## strontium nitride (space group R-3), T/K = 300
DFT (r2SCAN) results
frequency below which heat is carried in 100 nm grains (50%): 57 cm-1
frequency below which heat is carried in 100 nm grains (90%): 147 cm-1

## SrMg2F6 (space group P-31m), at 600 K
DFT (r2SCAN) results
frequency below which heat is carried in 100 nm grains (50%): 75 cm-1
frequency below which heat is carried in 100 nm grains (90%): 245 cm-1

## BaIn<sub>2</sub>P<sub>4</sub>O<sub>14</sub> (space group C2/c), T/K = 300
DFT (r2SCAN) results
frequency below which heat is carried in 100 nm grains (50%): 59 cm-1
frequency below which heat is carried in 100 nm grains (90%): 215 cm-1

## scandium tantalate (space group P2<sub>1</sub>/c), T/K = 300
DFT (r2SCAN) results
frequency below which heat is carried in 100 nm grains (50%): 103 cm-1
frequency below which heat is carried in 100 nm grains (90%): 266 cm-1

## AlFeCu<sub>2</sub>O<sub>4</sub> (space group P-3m1), T/K = 300
r2SCAN+U results
frequency below which heat is carried in 100 nm grains (50%): 155 cm-1
frequency below which heat is carried in 100 nm grains (90%): 364 cm-1

## Sc<sub>2</sub>Ba<sub>3</sub>O<sub>6</sub> (space group I4/mmm), T/K = 300
DFT (r2SCAN) results
frequency below which heat is carried in 100 nm grains (50%): 84 cm-1
frequency below which heat is carried in 100 nm grains (90%): 342 cm-1

## lanthanum aluminate (space group Cmcm), T/K = 300
DFT (r2SCAN) results
frequency below which heat is carried in 100 nm grains (50%): 67 cm-1
frequency below which heat is carried in 100 nm grains (90%): 322 cm-1

## kesterite SnBeCu<sub>2</sub>Se<sub>4</sub>, T/K = 300
DFT (r2SCAN) results
frequency below which heat is carried in 100 nm grains (50%): 48 cm-1
frequency below which heat is carried in 100 nm grains (90%): 81 cm-1